Calculated properties

SrPd3In3 (P63/m); DFT (r2SCAN); main component V_zz of the EFG tensor at Sr: 2.78 ×10²¹ V/m²; electric field gradient asymmetry η at the strontium nucleus: 0.00; magnitude of the Sr quadrupole coupling constant: 20.5 MHz; highest ν_NQR(Sr): 3.42 MHz; main component V_zz of the EFG tensor at Pd: 9.91 ×10²¹ V/m²; electric field gradient asymmetry η at the palladium nucleus: 0.11
La2AlSi (Pmc21); DFT (r2SCAN); main component V_zz of the EFG tensor at Al: 1.22 ×10²¹ V/m²; electric field gradient asymmetry η at the aluminum nucleus: 0.92; magnitude of the Al quadrupole coupling constant: 4.33 MHz; main component V_zz of the EFG tensor at Si: -1.26 ×10²¹ V/m²; electric field gradient asymmetry η at the silicon nucleus: 0.72
KSn2VF8 (P-1); r2SCAN+U+rVV10; main component V_zz of the EFG tensor at V: -6.23 ×10²¹ V/m²; electric field gradient asymmetry η at the vanadium nucleus: 0.98; magnitude of the V quadrupole coupling constant: 7.84 MHz; highest ν_NQR(V): 1.51 MHz
MgRh4Ir (C2/m); DFT (r2SCAN); main component V_zz of the EFG tensor at Mg: 1.07 ×10²¹ V/m²; electric field gradient asymmetry η at the magnesium nucleus: 0.25; magnitude of the Mg quadrupole coupling constant: 5.13 MHz; highest ν_NQR(Mg): 1.52 MHz
CaCuIrO5 (P-1); r2SCAN+U; main component V_zz of the EFG tensor at Ca: -1.99 ×10²¹ V/m²; electric field gradient asymmetry η at the calcium nucleus: 0.70; magnitude of the Ca quadrupole coupling constant: 1.96 MHz; highest ν_NQR(Ca): 0.399 MHz; main component V_zz of the EFG tensor at Cu: -14.6 ×10²¹ V/m²; electric field gradient asymmetry η at the copper nucleus: 0.25
V2RuPt (C2/m); DFT (r2SCAN); main component V_zz of the EFG tensor at V: -3.31 ×10²¹ V/m²; electric field gradient asymmetry η at the vanadium nucleus: 0.26; magnitude of the V quadrupole coupling constant: 4.16 MHz; highest ν_NQR(V): 0.884 MHz; main component V_zz of the EFG tensor at Ru: -2.16 ×10²¹ V/m²
Ba2InHfO6 (Fm-3m); DFT (r2SCAN); main component V_zz of the EFG tensor at Ba: 0.00 ×10²¹ V/m²; main component V_zz of the EFG tensor at In: 0.00 ×10²¹ V/m²; main component V_zz of the EFG tensor at Hf: 0.00 ×10²¹ V/m²; main component V_zz of the EFG tensor at O: 2.75 ×10²¹ V/m²; electric field gradient asymmetry η at the oxygen nucleus: 0.00; magnitude of the O quadrupole coupling constant: 1.70 MHz
Rb3TaTeSe3 (R3m); r2SCAN+rVV10; main component V_zz of the EFG tensor at Rb: -4.65 ×10²¹ V/m²; electric field gradient asymmetry η at the rubidium nucleus: 0.19; magnitude of the Rb quadrupole coupling constant: 15.0 MHz; highest ν_NQR(Rb): 7.55 MHz; main component V_zz of the EFG tensor at Ta: 3.46 ×10²¹ V/m²; electric field gradient asymmetry η at the tantalum nucleus: 0.00
sodium chromate (Cmcm); DFT (r2SCAN); main component V_zz of the EFG tensor at Cr: 0.154 ×10²¹ V/m²; electric field gradient asymmetry η at the chromium nucleus: 0.62; magnitude of the Cr quadrupole coupling constant: 0.558 MHz; highest ν_NQR(Cr): 0.296 MHz
MgSn5Br12 (C2/m); r2SCAN+rVV10; main component V_zz of the EFG tensor at Mg: 0.127 ×10²¹ V/m²; electric field gradient asymmetry η at the magnesium nucleus: 0.04; magnitude of the Mg quadrupole coupling constant: 0.612 MHz; highest ν_NQR(Mg): 0.183 MHz
CuCoV4O12 (P1); r2SCAN+U; main component V_zz of the EFG tensor at Cu: -18.5 ×10²¹ V/m²; electric field gradient asymmetry η at the copper nucleus: 0.07; magnitude of the Cu quadrupole coupling constant: 98.5 MHz; highest ν_NQR(Cu): 49.3 MHz; main component V_zz of the EFG tensor at Co: 7.90 ×10²¹ V/m²; electric field gradient asymmetry η at the cobalt nucleus: 0.80
RbTl2F8 (C2/m); DFT (r2SCAN); main component V_zz of the EFG tensor at Rb: 2.05 ×10²¹ V/m²; electric field gradient asymmetry η at the rubidium nucleus: 0.34; magnitude of the Rb quadrupole coupling constant: 6.62 MHz; highest ν_NQR(Rb): 3.37 MHz; main component V_zz of the EFG tensor at Tl: -17.5 ×10²¹ V/m²; electric field gradient asymmetry η at the thallium nucleus: 0.76
RuAgSn4 (I4/mcm); DFT (r2SCAN); main component V_zz of the EFG tensor at Ru: 1.38 ×10²¹ V/m²; electric field gradient asymmetry η at the ruthenium nucleus: 0.00; magnitude of the Ru quadrupole coupling constant: 15.4 MHz; highest ν_NQR(Ru): 4.61 MHz; main component V_zz of the EFG tensor at Ag: -9.97 ×10²¹ V/m²; electric field gradient asymmetry η at the silver nucleus: 0.00
Y3Ti2Al9 (Immm); DFT (r2SCAN); main component V_zz of the EFG tensor at Ti: 3.45 ×10²¹ V/m²; electric field gradient asymmetry η at the titanium nucleus: 0.80; magnitude of the Ti quadrupole coupling constant: 20.6 MHz; highest ν_NQR(Ti): 4.12 MHz
Yb2C3 (I-43d); DFT (r2SCAN); main component V_zz of the EFG tensor at C: -4.80 ×10²¹ V/m²; electric field gradient asymmetry η at the carbon nucleus: 0.22
Sr3Pd2Au2Ge4 (Immm); DFT (r2SCAN); main component V_zz of the EFG tensor at Pd: 10.5 ×10²¹ V/m²; electric field gradient asymmetry η at the palladium nucleus: 0.39; magnitude of the Pd quadrupole coupling constant: 167 MHz; highest ν_NQR(Pd): 48.8 MHz
Ti8Mo2Mn (C2/m); DFT (r2SCAN); main component V_zz of the EFG tensor at Mo: 2.37 ×10²¹ V/m²; electric field gradient asymmetry η at the molybdenum nucleus: 0.21; magnitude of the Mo quadrupole coupling constant: 1.26 MHz; highest ν_NQR(Mo): 0.376 MHz; main component V_zz of the EFG tensor at Mn: 0.46 ×10²¹ V/m²; electric field gradient asymmetry η at the manganese nucleus: 0.64
AgCoSe2 (R-3m); DFT (r2SCAN); main component V_zz of the EFG tensor at Se: 7.16 ×10²¹ V/m²; electric field gradient asymmetry η at the selenium nucleus: 0.00
La3BiNTe (P21/m); r2SCAN+rVV10; main component V_zz of the EFG tensor at Bi: 25.0 ×10²¹ V/m²; electric field gradient asymmetry η at the bismuth nucleus: 0.21; magnitude of the Bi quadrupole coupling constant: 255 MHz; highest ν_NQR(Bi): 42.3 MHz; main component V_zz of the EFG tensor at N: -1.11 ×10²¹ V/m²; electric field gradient asymmetry η at the nitrogen nucleus: 0.38
LiBa3Re2O9 (P-3m1); DFT (r2SCAN); main component V_zz of the EFG tensor at Li: -0.04 ×10²¹ V/m²; main component V_zz of the EFG tensor at Re: -2.39 ×10²¹ V/m²; electric field gradient asymmetry η at the rhenium nucleus: 0.24; magnitude of the Re quadrupole coupling constant: 112 MHz; highest ν_NQR(Re): 33.3 MHz
SrLaAuTe2Se (Cmcm); r2SCAN+rVV10; main component V_zz of the EFG tensor at Sr: -2.18 ×10²¹ V/m²; electric field gradient asymmetry η at the strontium nucleus: 0.18; magnitude of the Sr quadrupole coupling constant: 16.1 MHz; highest ν_NQR(Sr): 2.67 MHz; main component V_zz of the EFG tensor at La: -3.54 ×10²¹ V/m²; electric field gradient asymmetry η at the lanthanum nucleus: 0.21
Mg2Ag7ZnSb2 (Cmmm); DFT (r2SCAN); main component V_zz of the EFG tensor at Mg: 0.36 ×10²¹ V/m²; electric field gradient asymmetry η at the magnesium nucleus: 0.14; magnitude of the Mg quadrupole coupling constant: 1.73 MHz; highest ν_NQR(Mg): 0.517 MHz; main component V_zz of the EFG tensor at Zn: -0.76 ×10²¹ V/m²; electric field gradient asymmetry η at the zinc nucleus: 0.38
Mg14ZnNiO16 (Pmmm); r2SCAN+U; main component V_zz of the EFG tensor at Zn: 0.69 ×10²¹ V/m²; electric field gradient asymmetry η at the zinc nucleus: 0.41; magnitude of the Zn quadrupole coupling constant: 2.04 MHz; highest ν_NQR(Zn): 0.594 MHz; main component V_zz of the EFG tensor at Ni: -0.74 ×10²¹ V/m²; electric field gradient asymmetry η at the nickel nucleus: 0.08
TaZn8 (I4/mmm); DFT (r2SCAN); main component V_zz of the EFG tensor at Ta: -0.97 ×10²¹ V/m²; electric field gradient asymmetry η at the tantalum nucleus: 0.00; magnitude of the Ta quadrupole coupling constant: 74.7 MHz; highest ν_NQR(Ta): 16.0 MHz
Ca12Cu6Ga (Im-3); DFT (r2SCAN); main component V_zz of the EFG tensor at Ca: 1.42 ×10²¹ V/m²; electric field gradient asymmetry η at the calcium nucleus: 0.29; magnitude of the Ca quadrupole coupling constant: 1.40 MHz; highest ν_NQR(Ca): 0.298 MHz; main component V_zz of the EFG tensor at Cu: 3.24 ×10²¹ V/m²; electric field gradient asymmetry η at the copper nucleus: 0.03
FeNi6Ag (P4/mmm); DFT (r2SCAN); main component V_zz of the EFG tensor at Fe: -0.48 ×10²¹ V/m²; electric field gradient asymmetry η at the iron nucleus: 0.00; main component V_zz of the EFG tensor at Ag: 0.16 ×10²¹ V/m²; electric field gradient asymmetry η at the silver nucleus: 0.00
Sr2Ag3In4Ga (P-4m2); DFT (r2SCAN); main component V_zz of the EFG tensor at Sr: 2.33 ×10²¹ V/m²; electric field gradient asymmetry η at the strontium nucleus: 0.52; magnitude of the Sr quadrupole coupling constant: 17.2 MHz; highest ν_NQR(Sr): 2.80 MHz; main component V_zz of the EFG tensor at Ga: -3.25 ×10²¹ V/m²; electric field gradient asymmetry η at the gallium nucleus: 0.00
Ca2MgTeO6 (C2/m); DFT (r2SCAN); main component V_zz of the EFG tensor at Ca: -2.56 ×10²¹ V/m²; electric field gradient asymmetry η at the calcium nucleus: 0.44; magnitude of the Ca quadrupole coupling constant: 2.53 MHz; highest ν_NQR(Ca): 0.531 MHz; main component V_zz of the EFG tensor at Mg: 0.35 ×10²¹ V/m²; electric field gradient asymmetry η at the magnesium nucleus: 1
Ca2Mg5Ag4 (Fmmm); DFT (r2SCAN); main component V_zz of the EFG tensor at Ca: 2.32 ×10²¹ V/m²; electric field gradient asymmetry η at the calcium nucleus: 0.15; magnitude of the Ca quadrupole coupling constant: 2.28 MHz; highest ν_NQR(Ca): 0.488 MHz; main component V_zz of the EFG tensor at Ag: -2.43 ×10²¹ V/m²; electric field gradient asymmetry η at the silver nucleus: 0.52
ScIr2Ga3 (Cmcm); DFT (r2SCAN); main component V_zz of the EFG tensor at Sc: -4.79 ×10²¹ V/m²; electric field gradient asymmetry η at the scandium nucleus: 0.94; magnitude of the Sc quadrupole coupling constant: 25.5 MHz; highest ν_NQR(Sc): 4.94 MHz
Ti3Ir3Ge2Si (P-62m); DFT (r2SCAN); main component V_zz of the EFG tensor at Si: -2.55 ×10²¹ V/m²; electric field gradient asymmetry η at the silicon nucleus: 0.00
Mg2IrSn (P63/mmc); DFT (r2SCAN); main component V_zz of the EFG tensor at Mg: -0.98 ×10²¹ V/m²; electric field gradient asymmetry η at the magnesium nucleus: 0.00; magnitude of the Mg quadrupole coupling constant: 4.71 MHz; highest ν_NQR(Mg): 1.41 MHz; main component V_zz of the EFG tensor at Sn: 31.7 ×10²¹ V/m²; electric field gradient asymmetry η at the tin nucleus: 0.00